Calculated properties

* HgZn2Te3 (P3m1): Stillinger-Weber (force field) conventional cell volume 180.2 Å³, number of atoms in the cell 6
* VTe2 (P63mc): r2SCAN+rVV10 volume of the conventional unit cell (6 atoms) 159.0 Å³
* Mg2 O5 Zn3 (Imm2): MACE-MPA-0 (machine-learned potential) unit-cell volume 246.5 Å³, number of formula units Z 2
* ordered Sn0.125Si0.875C (P3m1): MACE-MPA-0+D3(BJ) (machine-learned potential) unit cell volume (16 atoms) 176.1 Å³
* D022 VNi3 (I4/mmm): MEAM (force field) unit cell volume 95.99 Å³, number of formula units Z 2, volume per atom 12.00 Å³
* ZrSi5N8 (Pm): PET-MAD-S 1.6 (machine-learned potential) unit-cell volume 160.8 Å³, number of atoms in the cell 14, volume per atom 11.48 Å³
* CrB-type ThIr: PET-OMat-S (machine-learned potential) volume of the conventional unit cell (Z = 4) 189.9 Å³
* sylvite (muriate of potash): revTPSS conventional cell volume 257.7 Å³, number of formula units Z 4
* Ca1 Cu1 Se3 Y1 (Cmcm): DFT-r2SCAN volume of the conventional unit cell (Z = 4) 559.0 Å³, volume per atom 23.29 Å³
* As1 Sc2 Sn1 (R-3m): DFT-PBEsol volume of the unit cell (hexagonal axes, Z = 3) 263.4 Å³
* Al1 Cu1 Pt1 (F-43m): DFT-r2SCAN unit cell volume (Z = 4) 186.0 Å³
* Al1 K3 P2 (C2/c): DFT-HSE06 unit cell volume 902.2 Å³, number of atoms in the cell 24
* KLa3NiPtTe3 (P-3m1): r2SCAN+D4 cell volume 560.0 Å³, number of atoms in the cell 18
* rock-salt rubidium chloride: optB86b-vdW conventional cell volume 281.9 Å³, number of formula units Z 4
* Fe1 Se3 Ta1 (P21/m): HSE06+D3(BJ) (remark: not the ground state) unit cell volume 207.7 Å³, number of atoms in the cell 10
* Cd5 O25 P6 V3 (C2/c): r2SCAN+U cell volume (156 atoms) 1883 Å³
* Si1 W9 (Cmmm): DFT-r2SCAN volume of the unit cell (20 atoms) 311.6 Å³
* As2 Mg1 Pb1 (P3m1): DFT (LDA) unit cell volume (4 atoms) 111.3 Å³, volume per atom 27.84 Å³
* Co39 Ga38 Zr3 (P4/m): DFT-r2SCAN cell volume V (80 atoms) 966.4 Å³
* Au3 Co1 In4 (P-3m1): DFT-r2SCAN unit cell volume 167.7 Å³, number of formula units Z 1
* Rh4 Zr3 (R-3): DFT-r2SCAN unit cell volume (hexagonal axes) 714.8 Å³, number of formula units Z 6
* TaO (tantalum(II) oxide) (C2/m): DFT-r2SCAN unit cell volume 237.4 Å³, number of formula units Z 10, volume per atom 11.87 Å³
* Cu3 S3 Ta1 Te1 (R3m): DFT-HSE06 unit-cell volume (hexagonal axes, Z = 3) 548.3 Å³
* Si3 Sn1 (C2/m): DFT-r2SCAN cell volume V 372.3 Å³, number of formula units Z 4